formula	symmetry	method	volume per atom [Å^3/atom]
ZnIrP2	R3m	PBEsol	19